Calculated properties

Compound & Symmetry & Theory & Result \\
\hline
AlN & F-43m & PBEsol & unit cell volume (Z = 4) 83.90 Å³ \\
Pb$_{4}$Zn$_{4}$Se$_{7}$Te & P3m1 & PET-OMat-S (machine-learned potential) & unit cell volume 501.6 Å³; number of atoms in the cell 16 \\
Li$_{3}$TaS$_{3}$Te & R3m & LDA & unit cell volume (hexagonal axes) 647.2 Å³; number of formula units Z 3 \\
RbKLiFeF$_{6}$ & F-43m & r2SCAN & unit cell volume (40 atoms) 530.0 Å³ \\